Crystal & Space group & Theory & Remark & Magnetic moment [μB per atom] \\
\hline
cubic Ni(NO$_{3}$)$_{2}$ & Pa-3, no. 205 & r2SCAN+U & - & 0.2 \\
monoclinic MgRuO$_{4}$F & C2/m, no. 12 & r2SCAN & - & 0.1 \\
hexagonal MgCo$_{3}$Ru$_{3}$P$_{4}$ & P-6m2, no. 187 & r2SCAN & - & 0.0 \\
WFeB4 & P-6m2 & r2SCAN & - & 0.0 \\
spinel ZnFe2O4 & Fd-3m & HSE06 & - & 1.4 \\
cubic Ba$_{2}$BiRhO$_{6}$ & Fm-3m, no. 225 & r2SCAN & - & 0.2 \\
tetragonal CaPd$_{6}$CdC & P4mm, no. 99 & r2SCAN & - & 0.0 \\
monoclinic Eu(NH$_{3}$)$_{2}$Cl$_{2}$ & C2/m, no. 12 & r2SCAN+rVV10 & - & 0.6 \\
tetragonal Sr$_{3}$Cu$_{2}$O$_{7}$ & I4/mmm, no. 139 & r2SCAN & - & 0.0 \\
tetragonal Sr$_{2}$CrTaO$_{6}$ & P4/mbm, no. 127 & PBEsol & not the ground state & 0.3 \\
orthorhombic VSn$_{2}$ & Fddd, no. 70 & r2SCAN & - & 0.0 \\
cubic ScIrCoSi & F-43m, no. 216 & PBEsol & - & 0.2 \\
trigonal In$_{6}$Al$_{29}$P$_{36}$H$_{3}$ & P3m1, no. 156 & r2SCAN & - & 0.0 \\
Mg2HfFe9 & R-3m & r2SCAN & - & 1.8 \\
cubic Cs$_{2}$RbWF$_{6}$ & Fm-3m, no. 225 & r2SCAN+U & - & 0.3 \\
hexagonal MnGa$_{2}$Sn$_{6}$ & P-62m, no. 189 & PBEsol & not the ground state & 0.3 \\